Computed values

Zn₂NBr (No. 33); HSE06; optical dielectric constant: 4.56; refractive index (RI): 2.13; Δn: 0.058; electronic zero-frequency reflectivity R(0): 0.131; electronic polarisability: 9.34 Å³ per formula unit